First-principles data

* CaCu4P2 (calcium copper phosphide) (space group P21/c), spin-orbit: if heavy: r²SCAN with the coupling to phonons electronic heat capacity coefficient calculated with r2SCAN, after any correction for spin-orbit interaction 4.55 mJ/(mol K²)
* CoGe2 (cobalt germanide) (space group Cmce): r²SCAN with the coupling to phonons electronic heat capacity coefficient calculated with r2SCAN, after any correction for spin-orbit interaction 2.93 mJ/(mol K²)
* Nb4CoGe (niobium cobalt germanide) (space group P4/mcc), spin-orbit: if heavy: r²SCAN with the coupling to phonons electronic heat capacity coefficient calculated with r2SCAN, after any correction for spin-orbit interaction 18.75 mJ/(mol K²)
* Sc4As3Te (space group Cmmm): Eliashberg theory (on r²SCAN's linear response, with PBEsol's spin-orbit correction) electronic heat capacity coefficient calculated with r2SCAN, after any correction for spin-orbit interaction 5.95 mJ/(mol K²), superconducting transition temperature from anisotropic Eliashberg theory in r2SCAN, including any correction for spin-orbit coupling 0.0 K, λ 0.18, r2SCAN superconducting transition temperature from isotropic Eliashberg theory including any spin-orbit correction 0.0 K, electron–phonon coupling constant times mean square phonon energy (r2SCAN, including any spin–orbit correction) 104 meV², ω_ln 21.9 meV